Computed values

At the r2SCAN+rVV10 level, P-62m TaN (10-11) grown on R-3m RbSmO₂ (10-14) (remark: this method failed a lab check: work of separation) shows a work of separation (WoS) of 1.27 J/m2. According to r2SCAN+rVV10, P4₂/mnm SnO₂ (100) grown on R-3c AlF₃ (01-12) has a work of separation (WoS) of 1.41 J/m2, a shortest film–substrate distance of 1.93 Å and an interface dipole Δ of -2.25 eV. At the r2SCAN+rVV10 level, Fd-3m Fe₃O₄ (110) grown on F-43m InP (110) (remark: this method failed a lab check: work of separation) shows a work of separation (WoS) of 1.09 J/m2. According to r2SCAN+rVV10, Fm-3m HfO₂ (110) grown on P-4m2 InGaP₂ (100) [zincblende (110)] has a work of separation (WoS) of 0.85 J/m2, a shortest film–substrate distance of 1.80 Å and an interface dipole Δ of -0.64 eV. At the r2SCAN+rVV10 level, P63/mmc CaIn2P2(0001) on F-43m InP(111)B, fit 2 shows a work of separation (WoS) of 1.74 J/m2, a shortest film–substrate distance of 2.49 Å and an interface dipole Δ of -1.22 eV. According to r2SCAN+rVV10, I4/mmm MoSi₂ (110) grown on Pmn2₁ Ag₃PSe₄ (010) (remark: this method failed a lab check: work of separation) has a work of separation (WoS) of 1.35 J/m2. According to r2SCAN+rVV10, Fm-3m SnF₃ (100) grown on Pm-3m SrTiO₃ (100) has a work of separation (WoS) of 0.999 J/m2, a shortest film–substrate distance of 1.98 Å and an interface dipole Δ of 1.81 eV. According to r2SCAN+rVV10, Fm-3m CaF₂ (110) grown on Pnma Sn₂S₃ (101) has a work of separation (WoS) of 0.18 J/m2, a shortest film–substrate distance of 2.88 Å and an interface dipole Δ of -0.48 eV.